Within r²SCAN, Au3Zr (space group Pmmn) is found to have an energy above hull of 0.0 meV/atom, a cohesive energy of 4.54 eV/atom, a states at Fermi level of 0.49 per eV per atom, an unenhanced Sommerfeld coefficient of 4.68 mJ/(mol K²), a density of 15.51 g/cm³ and a formation energy with spin-orbit coupling of -0.575 eV/atom.
GaIrFeMn (space group F-43m) was studied in r²SCAN, where its energy above hull equals 69 meV/atom, its cohesive energy equals 4.75 eV/atom, its states at Fermi level equals 0.46 per eV per atom, its unenhanced Sommerfeld coefficient equals 4.32 mJ/(mol K²), its density equals 11.66 g/cm³ and its formation energy with spin-orbit coupling equals -0.280 eV/atom.
Within r²SCAN, NiGeTe (space group P2_1/c) is found to have an energy above hull of 33 meV/atom, a cohesive energy of 3.77 eV/atom, a states at Fermi level of 0.23 per eV per atom, an unenhanced Sommerfeld coefficient of 1.62 mJ/(mol K²), a density of 7.52 g/cm³ and a formation energy with spin-orbit coupling of -0.170 eV/atom.
BaAgVTe3 (space group P21/m) was studied in r2SCAN+rVV10, where its energy above hull equals 51 meV/atom, its cohesive energy equals 3.90 eV/atom, its states at Fermi level equals 0.34 per eV per atom, its unenhanced Sommerfeld coefficient equals 4.74 mJ/(mol K²), its density equals 6.49 g/cm³ and its formation energy with spin-orbit coupling equals -0.922 eV/atom.